First-principles data

We ran HSE06+BSE on Ag2CdGeCl6 [R3] (on the lattice of Ag2PbGeCl6) and found that its E_b (lowest direct exciton) is 0.715 eV, its E_X (lowest bright state) is 3.013 eV and its refractive index at λ = 589 nm from the Bethe–Salpeter equation is 2.161.